- Ca6RuO8 (Fm-3m): r²SCAN bulk over shear modulus 1.60, longitudinal sound speed 7.48 km/s, transverse sound speed 4.36 km/s, mean sound speed 4.84 km/s, Debye temperature 598 K, minimum lattice thermal conductivity 1.6 W/(m K)
- monoclinic La2Y3Ir2 (C2/m): r²SCAN (remark: metallic, and in good metals electrons carry most of the heat) bulk over shear modulus 1.93, longitudinal sound speed 3.15 km/s, transverse sound speed 1.74 km/s, mean sound speed 1.94 km/s, Debye temperature 189 K, minimum lattice thermal conductivity 0.40 W/(m K)
- MnPt7Ge2Bi2 (I4/mmm): r²SCAN (remark: metallic, and in good metals electrons carry most of the heat) bulk over shear modulus 2.99, longitudinal sound speed 3.69 km/s, transverse sound speed 1.78 km/s, mean sound speed 2.00 km/s, Debye temperature 221 K, minimum lattice thermal conductivity 0.56 W/(m K)
- monoclinic Zn2GeSiN4 (P21): r²SCAN bulk over shear modulus 1.74, longitudinal sound speed 7.98 km/s, transverse sound speed 4.55 km/s, mean sound speed 5.06 km/s, Debye temperature 681 K, minimum lattice thermal conductivity 1.9 W/(m K)
- cubic CuZr2Se4 (Fd-3m): r²SCAN (remark: metallic, and in good metals electrons carry most of the heat) bulk over shear modulus 3.03, longitudinal sound speed 4.47 km/s, transverse sound speed 2.14 km/s, mean sound speed 2.41 km/s, Debye temperature 251 K, minimum lattice thermal conductivity 0.60 W/(m K)
- orthorhombic Ba7Ga4Sb9 (Pmmn): r2SCAN+rVV10 (remark: metallic, and in good metals electrons carry most of the heat) bulk over shear modulus 2.10, longitudinal sound speed 3.20 km/s, transverse sound speed 1.73 km/s, mean sound speed 1.93 km/s, Debye temperature 175 K, minimum lattice thermal conductivity 0.35 W/(m K)
- rhombohedral Na2Hg(CO3)2 (R-3): r²SCAN bulk over shear modulus 4.14, longitudinal sound speed 4.24 km/s, transverse sound speed 1.81 km/s, mean sound speed 2.05 km/s, Debye temperature 268 K, minimum lattice thermal conductivity 0.84 W/(m K)
- cubic Mg3Rh2Si (Fd-3m): r²SCAN (remark: metallic, and in good metals electrons carry most of the heat) bulk over shear modulus 1.95, longitudinal sound speed 6.01 km/s, transverse sound speed 3.32 km/s, mean sound speed 3.70 km/s, Debye temperature 436 K, minimum lattice thermal conductivity 1.1 W/(m K)
- rhombohedral TiNb3O6 (R-3): r2SCAN+U bulk over shear modulus 2.07, longitudinal sound speed 7.09 km/s, transverse sound speed 3.84 km/s, mean sound speed 4.29 km/s, Debye temperature 541 K, minimum lattice thermal conductivity 1.5 W/(m K)
- tetragonal Ag6AuSb (P4/mmm): r²SCAN (remark: metallic, and in good metals electrons carry most of the heat) bulk over shear modulus 4.48, longitudinal sound speed 3.42 km/s, transverse sound speed 1.42 km/s, mean sound speed 1.61 km/s, Debye temperature 181 K, minimum lattice thermal conductivity 0.50 W/(m K)
- tetragonal CuInV4S8 (I-4m2): r²SCAN bulk over shear modulus 2.24, longitudinal sound speed 6.00 km/s, transverse sound speed 3.18 km/s, mean sound speed 3.55 km/s, Debye temperature 400 K, minimum lattice thermal conductivity 0.99 W/(m K)
- Y6SbSe5 (C2/m): r2SCAN+rVV10 (remark: metallic, and in good metals electrons carry most of the heat) bulk over shear modulus 2.08, longitudinal sound speed 4.77 km/s, transverse sound speed 2.58 km/s, mean sound speed 2.88 km/s, Debye temperature 295 K, minimum lattice thermal conductivity 0.65 W/(m K)
- triclinic Ba2Sr8Pd (P-1): r²SCAN (remark: metallic, and in good metals electrons carry most of the heat) bulk over shear modulus 1.80, longitudinal sound speed 2.61 km/s, transverse sound speed 1.47 km/s, mean sound speed 1.64 km/s, Debye temperature 129 K, minimum lattice thermal conductivity 0.22 W/(m K)
- spinel ZnGa2O4 (Fd-3m): r²SCAN bulk over shear modulus 2.26, longitudinal sound speed 7.12 km/s, transverse sound speed 3.76 km/s, mean sound speed 4.20 km/s, Debye temperature 574 K, minimum lattice thermal conductivity 1.7 W/(m K)
- tetragonal SrCuSi4O10 (P4/ncc): r²SCAN bulk over shear modulus 2.61, longitudinal sound speed 6.82 km/s, transverse sound speed 3.43 km/s, mean sound speed 3.85 km/s, Debye temperature 484 K, minimum lattice thermal conductivity 1.4 W/(m K)
- tetragonal VFe4Pt5 (P4/mmm): r²SCAN (remark: metallic, and in good metals electrons carry most of the heat) bulk over shear modulus 2.24, longitudinal sound speed 4.91 km/s, transverse sound speed 2.60 km/s, mean sound speed 2.90 km/s, Debye temperature 359 K, minimum lattice thermal conductivity 0.97 W/(m K)
- monoclinic Y2Sc3Si4 (P21/c): r²SCAN (remark: metallic, and in good metals electrons carry most of the heat) bulk over shear modulus 1.51, longitudinal sound speed 6.77 km/s, transverse sound speed 4.01 km/s, mean sound speed 4.45 km/s, Debye temperature 484 K, minimum lattice thermal conductivity 1.1 W/(m K)
- orthorhombic BaIrSi (Cmce): r²SCAN (remark: metallic, and in good metals electrons carry most of the heat) bulk over shear modulus 3.09, longitudinal sound speed 3.85 km/s, transverse sound speed 1.83 km/s, mean sound speed 2.06 km/s, Debye temperature 206 K, minimum lattice thermal conductivity 0.47 W/(m K)
- tetragonal Ba2Pt4ZnGa3 (P-4m2): r²SCAN (remark: metallic, and in good metals electrons carry most of the heat) bulk over shear modulus 5.07, longitudinal sound speed 3.33 km/s, transverse sound speed 1.31 km/s, mean sound speed 1.49 km/s, Debye temperature 161 K, minimum lattice thermal conductivity 0.44 W/(m K)
- tetragonal Ti5Ge3 (I4/mcm): r²SCAN (remark: metallic, and in good metals electrons carry most of the heat) bulk over shear modulus 1.60, longitudinal sound speed 6.43 km/s, transverse sound speed 3.75 km/s, mean sound speed 4.16 km/s, Debye temperature 491 K, minimum lattice thermal conductivity 1.2 W/(m K)
- triclinic DyCuW2O8 (P-1): r²SCAN bulk over shear modulus 1.97, longitudinal sound speed 4.63 km/s, transverse sound speed 2.54 km/s, mean sound speed 2.84 km/s, Debye temperature 361 K, minimum lattice thermal conductivity 0.99 W/(m K)
- tetragonal Ca5Si2Bi (I4/mcm): r²SCAN (remark: metallic, and in good metals electrons carry most of the heat) bulk over shear modulus 1.28, longitudinal sound speed 5.02 km/s, transverse sound speed 3.11 km/s, mean sound speed 3.43 km/s, Debye temperature 334 K, minimum lattice thermal conductivity 0.67 W/(m K)
- tetragonal K2ZnP2O7 (P42/mnm): r²SCAN bulk over shear modulus 1.83, longitudinal sound speed 5.47 km/s, transverse sound speed 3.08 km/s, mean sound speed 3.42 km/s, Debye temperature 417 K, minimum lattice thermal conductivity 1.1 W/(m K)
- tetragonal Sr2MgAg3Sn4 (P-4m2): r²SCAN (remark: metallic, and in good metals electrons carry most of the heat) bulk over shear modulus 2.73, longitudinal sound speed 3.52 km/s, transverse sound speed 1.75 km/s, mean sound speed 1.96 km/s, Debye temperature 197 K, minimum lattice thermal conductivity 0.45 W/(m K)
- NiSn2F6 (P-3): r2SCAN+U+rVV10 bulk over shear modulus 1.63, longitudinal sound speed 3.28 km/s, transverse sound speed 1.91 km/s, mean sound speed 2.11 km/s, Debye temperature 262 K, minimum lattice thermal conductivity 0.68 W/(m K)
- tetragonal Hf2Ta2Rh (I4/mmm): r²SCAN (remark: metallic, and in good metals electrons carry most of the heat) bulk over shear modulus 2.68, longitudinal sound speed 4.16 km/s, transverse sound speed 2.08 km/s, mean sound speed 2.33 km/s, Debye temperature 263 K, minimum lattice thermal conductivity 0.67 W/(m K)
- monoclinic YBiFe6(BO3)8 (P2): r2SCAN+U bulk over shear modulus 2.85, longitudinal sound speed 7.61 km/s, transverse sound speed 3.72 km/s, mean sound speed 4.18 km/s, Debye temperature 576 K, minimum lattice thermal conductivity 1.8 W/(m K)
- hexagonal Y3Pd2Au3 (P-62m): r²SCAN (remark: metallic, and in good metals electrons carry most of the heat) bulk over shear modulus 2.94, longitudinal sound speed 3.71 km/s, transverse sound speed 1.80 km/s, mean sound speed 2.02 km/s, Debye temperature 217 K, minimum lattice thermal conductivity 0.53 W/(m K)
- cubic Sr4Sb3 (I-43d): r2SCAN+rVV10 (remark: metallic, and in good metals electrons carry most of the heat) bulk over shear modulus 1.92, longitudinal sound speed 3.57 km/s, transverse sound speed 1.98 km/s, mean sound speed 2.20 km/s, Debye temperature 200 K, minimum lattice thermal conductivity 0.39 W/(m K)
- monoclinic ScNbS4 (C2/m): r2SCAN+rVV10 bulk over shear modulus 1.43, longitudinal sound speed 4.61 km/s, transverse sound speed 2.78 km/s, mean sound speed 3.07 km/s, Debye temperature 331 K, minimum lattice thermal conductivity 0.74 W/(m K)
- Ba3Zn8Ga3 (C2/m): r²SCAN (remark: metallic, and in good metals electrons carry most of the heat) bulk over shear modulus 1.71, longitudinal sound speed 3.69 km/s, transverse sound speed 2.11 km/s, mean sound speed 2.35 km/s, Debye temperature 248 K, minimum lattice thermal conductivity 0.55 W/(m K)
- orthorhombic IrPd5 (Cmmm): r²SCAN (remark: metallic, and in good metals electrons carry most of the heat) bulk over shear modulus 2.92, longitudinal sound speed 4.65 km/s, transverse sound speed 2.25 km/s, mean sound speed 2.53 km/s, Debye temperature 307 K, minimum lattice thermal conductivity 0.85 W/(m K)